DFT results

[r²SCAN] tetragonal CrCu₄Se₄ (I4̄2m): mean on-site interatomic force constant (IFC) for Cu = 70 N/m, mean on-site interatomic force constant (IFC) for Cr = 147 N/m, mean on-site interatomic force constant (IFC) for Se = 126 N/m
[r²SCAN] orthorhombic potassium sulfamate (KNH₂SO₃) (Pbcm): mean on-site interatomic force constant (IFC) for K = 40 N/m, mean on-site interatomic force constant (IFC) for N = 712 N/m, mean on-site interatomic force constant (IFC) for H = 265 N/m, mean on-site interatomic force constant (IFC) for S = 1236 N/m, mean on-site interatomic force constant (IFC) for O = 370 N/m
[r²SCAN] monoclinic Ag₃RbSe₂ (C2/m): mean on-site interatomic force constant (IFC) for Rb = 24 N/m, mean on-site interatomic force constant (IFC) for Ag = 48 N/m, mean on-site interatomic force constant (IFC) for Se = 76 N/m
[r²SCAN] trigonal ordered Mg₀.₅Cd₀.₅S (P3m1): mean on-site interatomic force constant (IFC) for Mg = 104 N/m, mean on-site interatomic force constant (IFC) for Cd = 101 N/m, mean on-site interatomic force constant (IFC) for S = 125 N/m
[r2SCAN+U+rVV10] MnSn2(BO3)2 (C2/m): mean on-site interatomic force constant (IFC) for Mn = 136 N/m, mean on-site interatomic force constant (IFC) for Sn = 157 N/m, mean on-site interatomic force constant (IFC) for B = 591 N/m, mean on-site interatomic force constant (IFC) for O = 296 N/m
[r²SCAN] monoclinic Yb₂LiCl₅ (C2/c): mean on-site interatomic force constant (IFC) for Li = 27 N/m, mean on-site interatomic force constant (IFC) for Yb = 74 N/m, mean on-site interatomic force constant (IFC) for Cl = 61 N/m
[r²SCAN] cubic erbium titanate (Er₂Ti₂O₇) (Fd3̄m): mean on-site interatomic force constant (IFC) for Er = 194 N/m, mean on-site interatomic force constant (IFC) for Ti = 292 N/m, mean on-site interatomic force constant (IFC) for O = 202 N/m